{"formula": "TlGaSSe", "sg": "R3m", "xc": "rVV10", "cell volume (hexagonal axes) [Å³]": 643.8, "number of atoms in the cell": 24, "volume per atom [Å³]": 26.83}
{"formula": "La2AgCuSi2", "sg": "P-6m2", "xc": "MACE-MPA-0 (machine-learned potential)", "unit-cell volume [Å³]": 137.6, "number of atoms in the cell": 6}
{"formula": "Y3IrCu2Al3", "sg": "P-62m", "xc": "r²SCAN", "volume of the unit cell [Å³]": 173.8, "number of atoms in the cell": 9}
{"formula": "bulk Janus 2H-MoSSe", "xc": "PET-OMat-S+D3(BJ) (machine-learned potential)", "volume of the conventional unit cell (Z = 2) [Å³]": 111.0}
{"formula": "SrEuSiGe3", "sg": "Imm2", "xc": "PET-OMat-S (machine-learned potential)", "unit cell volume [Å³]": 291.1, "number of formula units Z": 2}
{"formula": "HeCoF3", "sg": "P-6", "xc": "r²SCAN+U", "unit cell volume [Å³]": 182.2, "number of formula units Z": 3}
{"formula": "LiSbF6", "sg": "Fm-3m", "xc": "LDA", "conventional cell volume (32 atoms) [Å³]": 443.3}
{"formula": "alpha-GeSe", "sg": "Pnma", "xc": "r²SCAN+rVV10", "cell volume (Z = 4) [Å³]": 189.5}